r2SCAN predicts that Ir5B4 (P63/mmc) has a DOS at E_F of 0.34 per eV per atom.
r2SCAN predicts that amorphous Zr41Ca27Hf23Cu9 (remark: a learned potential made the glass; the alloy has partly unmixed; not converged) has a 300 K thermopower of 1.8 μV K⁻¹.
r2SCAN predicts that Hf2Ni4Sb4Ti (I-42m, no. 121) has an occupation n_5s per Sb atom of 1.5, a mean energy of the filled antimony 5s states measured from the valence band edge of -9.93 eV, an occupation n_5p per Sb atom of 3.7 and a mean energy of the filled antimony 5p states measured from the valence band edge of -3.31 eV.
DD-RSH-CAM gives Al on Ti's site in ZnTiF6 (R-3) (remark: further charges may be stable) a donor level (0/+) above E_v of 3.23 eV, a donor level (0/+) below E_c of 7.52 eV, an acceptor level (−/0) above E_v of 4.00 eV and an acceptor level (−/0) below E_c of 6.74 eV.
r2SCAN predicts that Pd3Rh (Pm-3m, no. 221) (fixed Pd3Ag cell) (remark: without LO-TO splitting) has a maximum zone-center phonon frequency (no LO-TO splitting) of 195 cm⁻¹.
r2SCAN + spin-orbit coupling gives hole transport in O3PbZr (P2_1/c, no. 14) a peak τ-scaled power factor σS²/τ at room temperature of 18 ×10¹⁰ W/(m K² s), a peak τ-scaled power factor σS²/τ at 600 K of 20 ×10¹⁰ W/(m K² s) and a peak τ-scaled power factor σS²/τ at 900 K of 19 ×10¹⁰ W/(m K² s).
PBEsol predicts that Ti2CdC (P63/mmc) has a formation energy per atom of -0.60 eV per atom.
PBEsol predicts that HgS7Zn6 (R3m, no. 160) has an atomic volume of 20.0 Å^3/atom.
r2SCAN predicts that MgZnS2 (P-4m2) (at 300 K) has a 50% thermal conductivity accumulation frequency at 100 nm grain size of 84 cm⁻¹ and a 90% thermal conductivity accumulation frequency at 100 nm grain size of 158 cm⁻¹.
r2SCAN predicts that Na3WO4Cl (P4/nmm) has a bandgap pressure coefficient α_P of 33.7 meV/GPa, a computed volumetric deformation potential of the energy gap of -1.34 eV, a computed dE_g^dir/d ln V of -1.70 eV and a bulk modulus (K) of 39.9 GPa.
r2SCAN+D3(BJ) gives a neutral Pt vacancy (next to 6 Se) in Pt2Se3 (C2/m) (30-atom cell) a mean outward NN displacement Δr around the defect of 0.102 Å and a largest displacement magnitude among host-lattice atoms of 0.173 Å.
r2SCAN gives B4CrU (Pbam, no. 55) an electric field gradient V_zz at Cr of 3.34 ×10²¹ V/m², an EFG asymmetry parameter η at the Cr site of 0.25, a Cr quadrupolar coupling constant C_Q (absolute value) of 12.1 MHz and a highest NQR transition frequency for Cr of 6.12 MHz.
r2SCAN+U+rVV10 predicts that Cl6FeKRh (P312, no. 149) has a m_e* of 6.90 m₀.
M06-SX gives CdHg3Te4 (Pmn21) (-0.75% biaxial strain in the (001) plane) a computed minimum direct band gap of 0.465 eV.
r2SCAN predicts that Ce2EuSi2S8 (Cc) has an electric field gradient V_zz at Eu of -9.75 ×10²¹ V/m², an EFG asymmetry parameter η at the Eu site of 0.45, a Eu quadrupolar coupling constant C_Q (absolute value) of 213 MHz and a highest NQR transition frequency for Eu of 61.6 MHz.
HLE16 predicts that AsBaBeH (P3m1, no. 156) has an ε_∞ (isotropic average) of 7.918, a static refractive index n(0) averaged over directions of 2.814 and a Δn (n_e − n_o) of -0.232.
r2SCAN+U predicts that CoCuF6Zn (C2/c, no. 15) has an average net Bader charge per Cu atom of 1.44 e, an average net Bader charge per Zn atom of 1.52 e, an average net Bader charge per Co atom of 1.55 e and an average net Bader charge per F atom of -0.75 e.
r2SCAN gives Ti2W3N6 (P63/mcm) (no spin) a formation energy per atom of -1.06 eV per atom.
r2SCAN gives Ni2SiSr (P6_3/mmc, no. 194) a Re ε_r at 633 nm wavelength of -0.47 and an ε_2 at 633 nm of 10.
r2SCAN + spin-orbit coupling gives At2Bi3LiO4 (Amm2, no. 38) a valence-band spin splitting Δ_v of 23 meV, a CB spin splitting of 260 meV and a conduction-band spin-splitting constant α of 2.4 eV Å.
r2SCAN gives CsF6K2Rb3 (C2/m, no. 12) an electric field gradient V_zz at Cs of 5.31 ×10²¹ V/m², an EFG asymmetry parameter η at the Cs site of 0.02, a Cs quadrupolar coupling constant C_Q (absolute value) of 0.440 MHz, a highest NQR transition frequency for Cs of 0.094 MHz, an electric field gradient V_zz at K of -0.106 ×10²¹ V/m² and an EFG asymmetry parameter η at the K site of 0.12.
LDA gives Ga4P3As (R-3m) a DOS near E_F (about ±0.2 eV) of 0.463 states/eV per atom.
r2SCAN + spin-orbit coupling gives hole transport in AgCuTe3Zr (C2/m, no. 12) (remark: The undoped crystal's own electrons and holes change the coefficient by 10 μV/K or more up to 10¹⁸ per cm³ at 300 K, up to 10¹⁹ at 600 K and up to 10²⁰ at 900 K, and the second set's often at heavier doping and lower temperature too. Those values hang on the gap, and on giving electrons and holes the same relaxation time. r2SCAN usually makes a gap too narrow. HSE06 gives these bands a gap of 0.54 eV) a Seebeck coefficient S at T = 600 K and doping concentration 1e+18 cm⁻³ of 61 μV K⁻¹, a Seebeck coefficient S at T = 600 K and doping concentration 1e+19 cm⁻³ of 204 μV K⁻¹, a Seebeck coefficient S at T = 600 K and doping concentration 1e+20 cm⁻³ of 159 μV K⁻¹ and a Seebeck coefficient S at T = 600 K and doping concentration 1e+21 cm⁻³ of 67 μV K⁻¹.
r2SCAN gives AsBaBrMg (P4/nmm, no. 129) (remark: without LO-TO splitting) a maximum zone-center phonon frequency (no LO-TO splitting) of 270 cm⁻¹.